Compound; Symmetry; System; Method; Remark; γ_surf [J/m²]; experiment
Cs₁₂H₁₁FS₆Se₄Te; Pm, monoclinic; (011) slab; r2SCAN+rVV10; -; 0.3; -
Co₃MnTa₂; R3̄m, rhombohedral; (112̄3) slab; r2SCAN; -; 2.8; -
CrP; Pnma, orthorhombic; (001) slab, outermost layer P, subsurface Cr; r2SCAN; -; 1.7; -
CuZr₂GeSi₃; Cmcm, orthorhombic; (111) slab; r2SCAN; -; 1.8; -
VTaC; P2/m, monoclinic; (111) slab; r2SCAN; -; 2.6; -
Pt₄BaAs₆; C2/c, monoclinic; (110) slab, outermost layer half a plane of Pt, subsurface Pt; r2SCAN; -; 1.4; -
ZrMn6Sn6; P6/mmm; (0001) surface, ending in half a plane of Sn over Sn; r2SCAN; -; 0.9; -
orthorhombic perovskite CeBaO₃; Pnma, orthorhombic; (100) slab; r2SCAN; -; 0.9; -
RhAl2; Fm-3m; (311) surface; r2SCAN; -; 1.5; -
Al₃Au₂AgO₆; C2/m, monoclinic; (100) slab; r2SCAN; -; 1.0; -
TaRhLa₂O₇; Imma, orthorhombic; (301) slab; r2SCAN; may be polar; 1.1; -
IrAc₆O₁₂; R3̄, rhombohedral; (101̄0) slab; r2SCAN; -; 0.9; -
Fe2CoNi; P4/mmm; (101) surface; r2SCAN; -; 2.4; -
face-centered cubic Au; -; (331) slab; r2SCAN; -; 1.0; Au (Fm-3m): mean surface energy = 1.35 J/m² (solid-vapor interface)
BaMg2AuSi; I4mm; (100) surface, 9.1 Å film; r2SCAN; -; 0.9; -
Co2FeAl; Fm-3m; (110) surface; r2SCAN; -; 2.5; -